DFT results

| Compound | Symmetry | Functional | Electronic specific heat coefficient γ [mJ/(mol K²)] |
|---|---|---|---|
| CuLi₄As₂ | R3m | PBEsol with the coupling to phonons | 6.07 |
| NiAs-type titanium arsenide | P6₃/mmc | PBEsol with the coupling to phonons | 5.39 |
| Al₄CuPt | P4/mmm | PBEsol with the coupling to phonons | 6.56 |
| GaSr₆Ge | Amm2 | PBEsol with the coupling to phonons | 22.68 |
| LaBN | Cmcm | PBEsol with the coupling to phonons | 3.55 |
| Pt₂ThB₂C | I4/mmm | PBEsol with the coupling to phonons | 12.05 |
| Zn₂LuLa | Fm3̄m | PBEsol with the coupling to phonons | 24.29 |
| GaTc₃Th₂ | Cmcm | PBEsol with the coupling to phonons | 27.41 |
| Be₂CuLi | Fm3̄m | PBEsol with the coupling to phonons | 3.63 |
| Ga₂ZnZr | P4/mmm | PBEsol with the coupling to phonons | 2.72 |
| Al₄CaNa | F4̄3m | PBEsol with the coupling to phonons | 14.20 |
| Al₂AgLa | R3̄m | PBEsol with the coupling to phonons | 8.25 |
| Na₂K | P6₃/mmc | PBEsol with the coupling to phonons | 4.65 |
| BiPbRhBa | Cmcm | PBEsol with the coupling to phonons | 7.21 |
| Ga₂Mg | Imma | PBEsol with the coupling to phonons | 4.75 |
| ThYH₆ | Pm3̄ | PBEsol with the coupling to phonons | 5.67 |
| ScBC | P6̄m2 | PBEsol with the coupling to phonons | 0.84 |
| Be₂PdLi | Fm3̄m | PBEsol with the coupling to phonons | 4.79 |
| C15 Laves phase Pt₂Ba | - | PBEsol with the coupling to phonons | 4.80 |
| Ni₂ScSi₂ | I4/mmm | PBEsol with the coupling to phonons | 10.92 |
| Mo₂Ti | I4/mmm | PBEsol with the coupling to phonons | 6.41 |
| Sc₃BN | I4mm | PBEsol with the coupling to phonons | 15.68 |
| Tc₃Re | Pm3̄m | PBEsol with the coupling to phonons | 22.00 |
| Mg₂ScY | Fm3̄m | PBEsol with the coupling to phonons | 15.49 |
| C15 Pd₂Ca | - | PBEsol with the coupling to phonons | 6.08 |
| Pt5SnP | P4/mmm | PBEsol with the coupling to phonons | 8.54 |
| C15b Cu₅Zr | - | PBEsol with the coupling to phonons | 14.28 |
| Al₂Ga₂Ca | I4/mmm | PBEsol with the coupling to phonons | 6.08 |
| Cu₂LaBaSb₂ | P3̄m1 | PBEsol with the coupling to phonons | 12.27 |
| antiperovskite Ca₃GeN | - | PBEsol with the coupling to phonons | 15.57 |
| Al₂Zn₂Sr | I4/mmm | PBEsol with the coupling to phonons | 5.76 |
| B2 ScCd | Pm-3m | PBEsol with the coupling to phonons | 5.61 |